DFT results

crystal; space group; method; remark; result
W3MoS8; P-6m2; r²SCAN and r²SCAN+rVV10; signs depend on the cell's orientation; electronic part of the linear electro-optic coefficient r22 -0.11 pm/V
monoclinic Cu2SiS3; -; r2SCAN; signs depend on the cell's orientation; "electronic part of the linear electro-optic coefficient r21 1.01 pm/V; electronic part of the linear electro-optic coefficient r62 1.02 pm/V; electronic part of the linear electro-optic coefficient r42 1.12 pm/V; electronic part of the linear electro-optic coefficient r11 -0.89 pm/V; electronic part of the linear electro-optic coefficient r23 1.17 pm/V; electronic part of the linear electro-optic coefficient r31 0.54 pm/V"
SrLa2F8; Cm, #8; r2SCAN; signs depend on the cell's orientation; "electronic part of the linear electro-optic coefficient r13 0.02 pm/V; electronic part of the linear electro-optic coefficient r11 -0.02 pm/V; electronic part of the linear electro-optic coefficient r33 -0.10 pm/V; electronic part of the linear electro-optic coefficient r21 0.00 pm/V; electronic part of the linear electro-optic coefficient r53 0.06 pm/V; electronic part of the linear electro-optic coefficient r42 -0.05 pm/V"